DFT results

When Pt2Ba5O9 in #150 (for T = 600 K) is calculated with DFT (r2SCAN), the lattice contribution to the thermal conductivity parallel to a is 0.96 W/(m K), the lattice thermal conductivity κ_l in the b direction is 0.96 W/(m K) and the κ_lat (c axis) is 1.4 W/(m K).
When Al2ZnGeN4 in #121 (for T = 300 K) is calculated with DFT (r2SCAN), the lattice component of thermal conductivity (κ_l) is 79 W/(m K), the κ_lat without phonon-isotope scattering is 87 W/(m K), the κ_L at 100 nm grain size is 24 W/(m K), the lattice contribution to the thermal diffusivity is 32 mm²/s, the isochoric heat capacity Cv is 2.49 MJ/(m³ K) and the anharmonic phonon line width in % of frequency (heat-capacity-weighted average) is 0.43.
When strontium diselenite in #2 (for T = 600 K) is calculated with DFT (r2SCAN), the lattice contribution to the thermal conductivity parallel to a is 0.94 W/(m K), the lattice thermal conductivity κ_l in the b direction is 0.80 W/(m K) and the κ_lat (c axis) is 0.72 W/(m K).
We ran DFT (r2SCAN) on thallium periodate in #88 (for T = 300 K) and found that its lattice contribution to the thermal conductivity parallel to a is 0.70 W/(m K), its lattice thermal conductivity κ_l in the b direction is 0.70 W/(m K) and its κ_lat (c axis) is 0.64 W/(m K).
When GaCd2AgS4 in #31 (for T = 300 K) is calculated with DFT (r2SCAN), the lattice contribution to the thermal conductivity parallel to a is 1.9 W/(m K), the lattice thermal conductivity κ_l in the b direction is 1.7 W/(m K) and the κ_lat (c axis) is 1.9 W/(m K).
We ran DFT (r2SCAN) on Mg2GeSe4 in #62 (for T = 300 K) and found that its lattice component of thermal conductivity (κ_l) is 2.7 W/(m K), its κ_lat without phonon-isotope scattering is 2.8 W/(m K), its κ_L at 100 nm grain size is 1.9 W/(m K), its lattice contribution to the thermal diffusivity is 1.7 mm²/s, its isochoric heat capacity Cv is 1.62 MJ/(m³ K) and its anharmonic phonon line width in % of frequency (heat-capacity-weighted average) is 2.4.
We ran DFT (r2SCAN) on Pt2BaS4 in #11 (for T = 300 K) and found that its lattice component of thermal conductivity (κ_l) is 3.0 W/(m K), its κ_lat without phonon-isotope scattering is 3.0 W/(m K), its κ_L at 100 nm grain size is 2.1 W/(m K), its lattice contribution to the thermal diffusivity is 1.8 mm²/s, its isochoric heat capacity Cv is 1.64 MJ/(m³ K) and its anharmonic phonon line width in % of frequency (heat-capacity-weighted average) is 1.6.
When PdCaF4 in #140 (for T = 600 K) is calculated with DFT (r2SCAN), the lattice component of thermal conductivity (κ_l) is 3.1 W/(m K), the κ_lat without phonon-isotope scattering is 3.1 W/(m K), the κ_L at 100 nm grain size is 2.6 W/(m K), the lattice contribution to the thermal diffusivity is 1.0 mm²/s, the isochoric heat capacity Cv is 2.96 MJ/(m³ K) and the anharmonic phonon line width in % of frequency (heat-capacity-weighted average) is 5.8.
When Al2BaSb2O7 in #155 (for T = 300 K) is calculated with DFT (r2SCAN), the lattice component of thermal conductivity (κ_l) is 2.8 W/(m K), the κ_lat without phonon-isotope scattering is 2.8 W/(m K), the κ_L at 100 nm grain size is 2.2 W/(m K), the lattice contribution to the thermal diffusivity is 1.6 mm²/s, the isochoric heat capacity Cv is 1.78 MJ/(m³ K) and the anharmonic phonon line width in % of frequency (heat-capacity-weighted average) is 2.1.
When TaSr2N3 in #15 (for T = 600 K) is calculated with DFT (r2SCAN), the lattice contribution to the thermal conductivity parallel to a is 1.6 W/(m K), the lattice thermal conductivity κ_l in the b direction is 1.2 W/(m K) and the κ_lat (c axis) is 1.2 W/(m K).
We ran r2SCAN+U on GaMoF6 in R-3 (at 300 K) and found that its lattice contribution to the thermal conductivity parallel to a is 9.1 W/(m K), its lattice thermal conductivity κ_l in the b direction is 9.1 W/(m K) and its κ_lat (c axis) is 13 W/(m K).
When zircon erbium orthovanadate (for T = 600 K) is calculated with DFT (r2SCAN), the lattice component of thermal conductivity (κ_l) is 4.0 W/(m K), the κ_lat without phonon-isotope scattering is 4.0 W/(m K), the κ_L at 100 nm grain size is 3.2 W/(m K), the lattice contribution to the thermal diffusivity is 1.4 mm²/s, the isochoric heat capacity Cv is 2.90 MJ/(m³ K) and the anharmonic phonon line width in % of frequency (heat-capacity-weighted average) is 4.5.
When copper(II) tantalate in #2 (for T = 600 K) is calculated with DFT (r2SCAN), the lattice component of thermal conductivity (κ_l) is 4.8 W/(m K), the κ_lat without phonon-isotope scattering is 4.8 W/(m K), the κ_L at 100 nm grain size is 3.7 W/(m K), the lattice contribution to the thermal diffusivity is 1.6 mm²/s, the isochoric heat capacity Cv is 3.06 MJ/(m³ K) and the anharmonic phonon line width in % of frequency (heat-capacity-weighted average) is 3.7.
We ran DFT (r2SCAN) on Y2CaO4 in #62 (for T = 300 K) and found that its lattice contribution to the thermal conductivity parallel to a is 2.1 W/(m K), its lattice thermal conductivity κ_l in the b direction is 4.7 W/(m K) and its κ_lat (c axis) is 2.1 W/(m K).
We ran DFT (r2SCAN) on β-pentalithium aluminate (for T = 600 K) and found that its lattice component of thermal conductivity (κ_l) is 4.5 W/(m K), its κ_lat without phonon-isotope scattering is 4.5 W/(m K), its κ_L at 100 nm grain size is 3.9 W/(m K), its lattice contribution to the thermal diffusivity is 1.1 mm²/s, its isochoric heat capacity Cv is 4.05 MJ/(m³ K) and its anharmonic phonon line width in % of frequency (heat-capacity-weighted average) is 5.7.
When Al2GaN3 in #9 (for T = 600 K) is calculated with DFT (r2SCAN), the lattice component of thermal conductivity (κ_l) is 38 W/(m K), the κ_lat without phonon-isotope scattering is 39 W/(m K), the κ_L at 100 nm grain size is 18 W/(m K), the lattice contribution to the thermal diffusivity is 11 mm²/s, the isochoric heat capacity Cv is 3.38 MJ/(m³ K) and the anharmonic phonon line width in % of frequency (heat-capacity-weighted average) is 0.68.